Simulation summary

CuZn2MnS4 [I-42m]
functional: DFT (r2SCAN)
copper 3d density of states at the Fermi energy per eV per copper atom: 0.75
zinc 3d density of states at the Fermi energy per eV per zinc atom: 0.016
manganese 3d density of states at the Fermi energy per eV per manganese atom: 0.38
sulfur 3p density of states at the Fermi energy per eV per sulfur atom: 0.40

Ti₂NiC [No. 63]
functional: DFT (r2SCAN)
titanium 3d density of states at the Fermi energy per eV per titanium atom: 0.54
nickel 3d density of states at the Fermi energy per eV per nickel atom: 0.29
carbon 2p density of states at the Fermi energy per eV per carbon atom: 0.090

CaMg7Ag5 [Imm2]
functional: DFT (r2SCAN)
calcium 3d density of states at the Fermi energy per eV per calcium atom: 0.68
silver 4d density of states at the Fermi energy per eV per silver atom: 0.029

Hf₂RhAl₃ [No. 166]
functional: DFT (r2SCAN)
hafnium 5d density of states at the Fermi energy per eV per hafnium atom: 1.14
rhodium 4d density of states at the Fermi energy per eV per rhodium atom: 0.51
aluminum 3p density of states at the Fermi energy per eV per aluminum atom: 0.20